Calculated properties

Crystal  Space group  Functional  Lowest optical phonon at the zone centre (negative if imaginary) [cm⁻¹]
Cd2La3  I4/mmm  r2SCAN  37.75